First-principles data

Ti6Sc2N (space group P-3m1, trigonal)
functional: r2SCAN+SOC
unit cell volume (9 atoms): 155.2 Å³

Al(CO3)(OH) (space group Cc, monoclinic)
functional: HSE06
unit-cell volume: 296.2 Å³
number of atoms in the cell: 28

Sc4SnSiN (space group Cmcm, orthorhombic)
functional: r²SCAN
conventional cell volume: 539.3 Å³
number of formula units Z: 4

cubic rubidium magnesium fluoride
functional: PBE
unit cell volume (Z = 1): 70.44 Å³

ZnIn (space group P6_3/mmc, hexagonal)
functional: rSCAN
cell volume V: 84.36 Å³
number of atoms in the cell: 4

YZr2H3 (space group P4/nmm, tetragonal)
functional: r²SCAN
unit cell volume (Z = 2): 168.5 Å³

Sr2NiGa5Si (space group Cmcm, orthorhombic)
functional: r²SCAN
unit-cell volume: 2162 Å³
number of atoms in the cell: 108

NbRu5Al4 (space group P4/mmm, tetragonal)
functional: r²SCAN
unit cell volume: 138.5 Å³
number of formula units Z: 1
volume per atom: 13.85 Å³

AgAsS (space group Pnma, orthorhombic)
functional: PET-OMat-S (machine-learned potential)
unit cell volume: 289.3 Å³
number of formula units Z: 4

carbon disulphide (CS2) (space group P4_2/mnm, tetragonal)
functional: rVV10
volume of the unit cell (Z = 2): 154.9 Å³

SrCa6MgPd2 (space group Fm-3m, cubic)
functional: PBEsol
unit-cell volume: 1403 Å³
number of formula units Z: 4
volume per atom: 35.07 Å³

Zn3Si2GeC3S3 (space group P31m, trigonal)
functional: PET-OMat-S (machine-learned potential)
unit-cell volume (Z = 1): 176.2 Å³

Ca3Ga2P4 (space group C2/c, monoclinic)
functional: r²SCAN
conventional cell volume: 802.1 Å³
number of atoms in the cell: 36

FeInIrS5 (space group C2/m, monoclinic)
functional: r2SCAN+rVV10
volume of the unit cell (Z = 12): 1860 Å³

CsErO2 (space group R-3m)
functional: MACE-MPA-0 (machine-learned potential)
unit cell volume (hexagonal axes, 12 atoms): 221.9 Å³

Ba8Au5Ge (space group I-4, tetragonal)
functional: r²SCAN
volume of the conventional unit cell (Z = 2): 1026 Å³

CaSn2O5 (space group Cmcm)
functional: r²SCAN
cell volume V: 456.3 Å³
number of atoms in the cell: 32

ScTaO4 (space group I-4m2)
functional: OFR2
cell volume (Z = 2): 157.4 Å³
volume per atom: 13.12 Å³

Na2AgAs (space group Cmcm, orthorhombic)
functional: r²SCAN
cell volume V: 361.1 Å³
number of atoms in the cell: 16

tellurium dibromide (TeBr2) (space group P1, triclinic)
functional: r2SCAN+rVV10
unit cell volume: 198.3 Å³
number of atoms in the cell: 6

dolerophanite (copper oxysulfate)
functional: PBEsol
unit cell volume (Z = 4): 381.8 Å³

RbTlEr4Ta2W4O24 (space group C2)
functional: PBE0
unit cell volume: 977.0 Å³
number of atoms in the cell: 72

BaCdIn3 (space group I4mm)
functional: HSEsol
unit cell volume (Z = 2): 282.6 Å³
volume per atom: 28.26 Å³

lead carbonate (PbCO3) (space group R32, rhombohedral)
functional: PBEsol
volume of the unit cell (hexagonal axes): 221.3 Å³
number of atoms in the cell: 15